DFT results

1. orthorhombic Al2ZnAg3 [Imma, #74]: DFT-r2SCAN unit cell volume 384.5 Å³, number of atoms in the cell 24, volume per atom 16.02 Å³
2. orthorhombic Ba3Cs2GeCl4 [Cmmm, #65]: HSEsol conventional cell volume 630.0 Å³, number of atoms in the cell 20
3. TaTi3P2 [I4mm]: DFT-HSE06 cell volume 175.3 Å³, number of atoms in the cell 12
4. tetragonal ZnCdSeTe [I-4m2, #119]: MACE-MPA-0 (machine-learned potential) cell volume 957.6 Å³, number of atoms in the cell 32
5. La3Au4Sn4 [Immm]: DFT-PBEsol volume of the conventional unit cell 532.7 Å³, number of formula units Z 2, volume per atom 24.21 Å³
6. monoclinic InCo3La6 [P2_1/m, #11]: DFT-r2SCAN conventional cell volume 571.4 Å³, number of formula units Z 2
7. beta-MoAg2O4: r²SCAN+rVV10 conventional cell volume (56 atoms) 789.0 Å³
8. orthorhombic MoTa2Si6 [C222, #21]: MACE-MPA-0 (machine-learned potential) volume of the unit cell 254.5 Å³, number of formula units Z 2
9. tetragonal Th2SbO2I [P4mm, #99]: DFT-r2SCAN (remark: doubtful: it relaxed to a cell whose proportions differ from the given one's by over 8%) volume of the conventional unit cell (6 atoms) 149.2 Å³
10. cotunnite-type SrH2: rVV10 volume of the conventional unit cell (Z = 4) 177.7 Å³
11. trigonal GaBiLi2O4 [P-3m1, #164]: MACE-MPA-0 (machine-learned potential) cell volume V (Z = 1) 113.3 Å³
12. rhombohedral InYN2 [R-3m, #166]: revTPSS volume of the conventional unit cell (hexagonal axes) 163.8 Å³, number of formula units Z 3
13. orthorhombic Cu2LiBr3 [Imm2, #44]: DFT-r2SCAN conventional cell volume (12 atoms) 279.8 Å³
14. CaCd5As2Cl6 [P-3m1]: r²SCAN+rVV10 cell volume 381.8 Å³, number of formula units Z 1, volume per atom 27.27 Å³
15. Hf4C2AsTe [P-6m2]: BEEF-vdW conventional cell volume 134.3 Å³, number of formula units Z 1
16. trigonal Mg7Sr4LiON7 [P3m1, #156]: DFT-r2SCAN unit cell volume (20 atoms) 281.6 Å³